First-principles data

Q: What does r2SCAN give for Os-189 Mossbauer data on HfTi4Os (C2/m)?
A: The Os IS (vs. 189Ir source) is -1.72 mm/s.

Task: estimate the r2SCAN result for the 189Os Mössbauer spectrum of Os2Al3 (I4/mmm).
Answer: Os IS (vs. 189Ir source) 0.48 mm/s

Q: What does r2SCAN give for Os-189 Mossbauer data on Ba4Os6O18Cl (I23)?
A: The Os IS (vs. 189Ir source) is 0.07 mm/s.

Task: estimate the r2SCAN result for Os-189 Mossbauer data on NaOs2F11 (I4/mcm).
Answer: Os IS (vs. 189Ir source) 0.31 mm/s

Task: estimate the r2SCAN+rVV10 result for Os-189 Mossbauer data on CsOsCl6 (R-3m).
Answer: Os IS (vs. 189Ir source) 0.16 mm/s

Q: What does r2SCAN give for Os-189 Mossbauer data on K3DyOs2O9 (P-3m1)?
A: The Os IS (vs. 189Ir source) is -0.83 mm/s.

Q: What does r2SCAN give for the 189Os Mössbauer spectrum of OsBe4Si (F-43m)?
A: The Os IS (vs. 189Ir source) is 0.28 mm/s and the electric quadrupole interaction parameter eQV_zz for osmium is 0.00 mm/s.

Q: What does r2SCAN+rVV10 give for Os-189 Mossbauer data on EuOs4Sb12 (Im-3)?
A: The Os IS (vs. 189Ir source) is 0.72 mm/s.